{"formula": "Cu4TiTe3S", "sg": "Cm", "xc": "PET-OMAD-S (machine-learned potential)", "unit-cell volume (Z = 2) [Å³]": 383.5}
{"formula": "IrAlSr2O6", "sg": "Fm-3m", "xc": "DFT-r2SCAN", "unit-cell volume [Å³]": 458.0, "number of atoms in the cell": 40}
{"formula": "calcite-type VBO3", "xc": "DFT-r2SCAN", "unit-cell volume (hexagonal axes) [Å³]": 268.2, "number of formula units Z": 6}
{"formula": "W3VSi2C6", "sg": "P3m1", "xc": "PET-MAD-S 1.6 (machine-learned potential)", "unit-cell volume [Å³]": 139.0, "number of formula units Z": 1, "volume per atom [Å³]": 11.58}
{"formula": "Ta2PbO6", "sg": "P-31m", "xc": "DFT-r2SCAN", "unit-cell volume [Å³]": 130.8, "number of formula units Z": 1}
{"formula": "MoW2", "sg": "I4/mmm", "xc": "DFT-r2SCAN", "unit-cell volume [Å³]": 94.84, "number of atoms in the cell": 6}
{"formula": "Bi2SbAsS6Se2", "sg": "P1", "xc": "DFT-r2SCAN", "unit-cell volume [Å³]": 365.2, "number of atoms in the cell": 12, "volume per atom [Å³]": 30.43}
{"formula": "SrLiP", "sg": "P63/mmc", "xc": "DFT-r2SCAN", "unit-cell volume [Å³]": 133.1, "number of atoms in the cell": 6, "volume per atom [Å³]": 22.18}
{"formula": "Rb2PdH6", "sg": "Fm-3m", "xc": "DFT-r2SCAN", "unit-cell volume (36 atoms) [Å³]": 619.9}
{"formula": "Pt2HfSeTe5", "sg": "P3m1", "xc": "PBE+D3(BJ)", "unit-cell volume (9 atoms) [Å³]": 228.3}
{"formula": "Fe2K6O5", "sg": "Cm", "xc": "DFT-PBEsol", "unit-cell volume [Å³]": 499.6, "number of atoms in the cell": 26}
{"formula": "Ga3Al2N5", "sg": "Cmc21", "xc": "DFT-r2SCAN", "unit-cell volume [Å³]": 439.2, "number of formula units Z": 4, "volume per atom [Å³]": 10.98}
{"formula": "Al2YLaO6", "sg": "P4/mmm", "xc": "DFT-PBEsol", "unit-cell volume (10 atoms) [Å³]": 103.3, "volume per atom [Å³]": 10.33}
{"formula": "Ba2GeTe4", "sg": "P21/m", "xc": "DFT-r2SCAN", "unit-cell volume (Z = 2) [Å³]": 544.2, "volume per atom [Å³]": 38.87}
{"formula": "LiTmS2", "sg": "R-3m", "xc": "DFT-r2SCAN", "unit-cell volume (hexagonal axes, Z = 3) [Å³]": 236.0}
{"formula": "BiLiK2", "sg": "Cmcm", "xc": "DFT-HSE06", "unit-cell volume [Å³]": 601.0, "number of atoms in the cell": 16}
{"formula": "SrNi7Al8", "sg": "P4/mmm", "xc": "DFT-r2SCAN", "unit-cell volume [Å³]": 226.2, "number of formula units Z": 1, "volume per atom [Å³]": 14.14}
{"formula": "Ga4RhSrSi2", "sg": "P4/mmm", "xc": "DFT-r2SCAN", "unit-cell volume [Å³]": 148.6, "number of formula units Z": 1}
{"formula": "Al2CoPt2FeMn2", "sg": "P-4m2", "xc": "DFT-PBEsol", "unit-cell volume [Å³]": 102.3, "number of atoms in the cell": 8}
{"formula": "NiCr5Nb6", "sg": "Immm", "xc": "SevenNet-0 (machine-learned potential)", "unit-cell volume [Å³]": 354.0, "number of atoms in the cell": 24}
{"formula": "CsCuO", "sg": "Imma", "xc": "r2SCAN+rVV10", "unit-cell volume (Z = 4) [Å³]": 356.0, "volume per atom [Å³]": 29.67}
{"formula": "rock-salt ZrN", "sg": "Fm-3m", "xc": "RPBE", "unit-cell volume (8 atoms) [Å³]": 98.20}
{"formula": "OsCsF6", "sg": "R-3m", "xc": "DFT-r2SCAN", "unit-cell volume (hexagonal axes) [Å³]": 446.2, "number of formula units Z": 3}
{"formula": "Xe", "sg": "Im-3m", "xc": "r2SCAN+D3(BJ)", "unit-cell volume (2 atoms) [Å³]": 125.8, "volume per atom [Å³]": 62.88}